DFT results

[r2SCAN] La2Rh2Zn3 (C2/m): distance to the convex hull = 26 meV/atom, atomization energy per atom = 3.94 eV per atom, N(EF) = 0.47 per eV per atom, bare electronic specific heat coefficient γ = 7.77 mJ/(mol K²), density ρ = 8.01 g cm⁻³
[PBEsol] orthorhombic Ga2S3 (Imm2): frequency of the lowest Γ-point optical mode (negative values denote imaginary frequencies) = 78.60 cm⁻¹, αV/3 (300 K) = 9.126 ×10⁻⁶ K⁻¹, mode-averaged Grüneisen parameter at T = 300 K = 0.544, constant-pressure heat capacity at 300 K = 111.65 J/(mol K), entropy (298.15 K) = 144.65 J/(mol K) [experimental value: Ga2S3 (Cc): heat capacity = 24.999 cal/(mol K) (298 K), standard entropy = 142.3 J/(mol K) (298 K)]